1. stannite copper cadmium germanium selenide (I-42m): r2SCAN elastic constant C11 86.6 GPa, elastic constant C12 55.9 GPa, elastic constant C13 53.4 GPa, elastic constant C33 79.6 GPa, elastic constant C44 34.5 GPa, elastic constant C66 36.2 GPa
2. TaRh6Zn5 (Cmmm): r2SCAN elastic constant C11 333 GPa, elastic constant C12 122 GPa, elastic constant C13 166 GPa, elastic constant C22 331 GPa, elastic constant C23 166 GPa, elastic constant C33 285 GPa
3. double perovskite La2MgPtO6: r2SCAN elastic constant C11 260 GPa, elastic constant C12 135 GPa, elastic constant C13 115 GPa, elastic constant C22 206 GPa, elastic constant C23 93.8 GPa, elastic constant C33 284 GPa
4. Ni5Cu2Zn2 (C2/m): r2SCAN elastic constant C11 232 GPa, elastic constant C12 150 GPa, elastic constant C13 162 GPa, elastic constant C22 226 GPa, elastic constant C23 159 GPa, elastic constant C33 225 GPa
5. PbFe2(P2O7)2 (P-1): r²SCAN+U elastic constant C44 53.7 GPa, elastic constant C55 57.2 GPa, elastic constant C66 33.9 GPa, elastic constant C14 3.1 GPa, elastic constant C15 -19.0 GPa, elastic constant C16 16.0 GPa
6. C2H5NaO6P2Zn (P2_1/c): r²SCAN+rVV10 elastic constant C11 85.3 GPa, elastic constant C12 21.6 GPa, elastic constant C13 22.1 GPa, elastic constant C22 59.4 GPa, elastic constant C23 25.8 GPa, elastic constant C33 52.9 GPa
7. W3Al8 (C2/m): r2SCAN elastic constant C44 139 GPa, elastic constant C55 124 GPa, elastic constant C66 142 GPa, elastic constant C15 4.3 GPa, elastic constant C25 -15.7 GPa, elastic constant C35 -10.5 GPa
8. Ca2PdAs2 (C2/m): r2SCAN elastic constant C46 -7.8 GPa
9. CuAu5Zn4 (P4/mmm): r2SCAN elastic constant C11 142 GPa, elastic constant C12 139 GPa, elastic constant C13 138 GPa, elastic constant C33 151 GPa, elastic constant C44 53.6 GPa, elastic constant C66 58.9 GPa
10. MnMo2O8 (P-1): r²SCAN+U+rVV10 elastic constant C44 24.6 GPa, elastic constant C55 18.2 GPa, elastic constant C66 76.1 GPa, elastic constant C14 1.3 GPa, elastic constant C15 1.1 GPa, elastic constant C16 -19.4 GPa
11. Pd8Pt2Zn (C2/m): r2SCAN elastic constant C44 83.5 GPa, elastic constant C55 33.7 GPa, elastic constant C66 80.0 GPa, elastic constant C15 -15.6 GPa, elastic constant C25 -6.0 GPa, elastic constant C35 12.3 GPa
12. Ca2YAu3 (Cmmm): r2SCAN elastic constant C11 105 GPa, elastic constant C12 49.4 GPa, elastic constant C13 51.0 GPa, elastic constant C22 95.4 GPa, elastic constant C23 45.9 GPa, elastic constant C33 99.0 GPa
13. CdAl4O7 (C2/c): r2SCAN elastic constant C44 62.1 GPa, elastic constant C55 50.4 GPa, elastic constant C66 34.7 GPa, elastic constant C15 13.0 GPa, elastic constant C25 5.3 GPa, elastic constant C35 -26.4 GPa
14. ErRh2Si2 (I4/mmm): r2SCAN elastic constant C11 278 GPa, elastic constant C12 139 GPa, elastic constant C13 104 GPa, elastic constant C33 289 GPa, elastic constant C44 95.0 GPa, elastic constant C66 135 GPa
15. Sr2Ca6RhAu (Fm-3m): r2SCAN elastic constant C11 50.8 GPa, elastic constant C12 13.4 GPa, elastic constant C44 11.3 GPa
16. SrMg2In (Cmcm): r2SCAN elastic constant C44 8.2 GPa, elastic constant C55 25.3 GPa, elastic constant C66 20.0 GPa
17. HfTi2NiRh2Al3 (Amm2): r2SCAN elastic constant C44 75.4 GPa, elastic constant C55 99.5 GPa, elastic constant C66 93.0 GPa
18. Zn2In2Sn (P2/m): r2SCAN (remark: elastically unstable) elastic constant C44 -8.8 GPa, elastic constant C55 2.1 GPa, elastic constant C66 13.0 GPa, elastic constant C15 0.2 GPa, elastic constant C25 1.2 GPa, elastic constant C35 -1.2 GPa
19. Ti2Nb3Zn2 (C2/m): r2SCAN elastic constant C44 46.3 GPa, elastic constant C55 49.9 GPa, elastic constant C66 41.3 GPa, elastic constant C15 -10.3 GPa, elastic constant C25 7.7 GPa, elastic constant C35 -1.3 GPa
20. SrCa3Cu2O6 (Cm): r2SCAN elastic constant C44 48.4 GPa, elastic constant C55 56.6 GPa, elastic constant C66 97.1 GPa, elastic constant C15 25.7 GPa, elastic constant C25 17.3 GPa, elastic constant C35 -6.9 GPa
21. LiGa(NH2)4 (P2_1): r²SCAN+rVV10 elastic constant C11 31.4 GPa, elastic constant C12 19.0 GPa, elastic constant C13 4.4 GPa, elastic constant C22 21.2 GPa, elastic constant C23 7.8 GPa, elastic constant C33 32.3 GPa
22. CaRuPtGe2 (I-4m2): r2SCAN elastic constant C11 219 GPa, elastic constant C12 88.0 GPa, elastic constant C13 69.9 GPa, elastic constant C33 175 GPa, elastic constant C44 57.6 GPa, elastic constant C66 94.2 GPa
23. La6SbAs3Te2 (C2/m): r²SCAN+rVV10 elastic constant C11 150 GPa, elastic constant C12 21.7 GPa, elastic constant C13 26.8 GPa, elastic constant C22 114 GPa, elastic constant C23 62.7 GPa, elastic constant C33 108 GPa
24. DySCl (P21/c): r2SCAN elastic constant C46 -2.1 GPa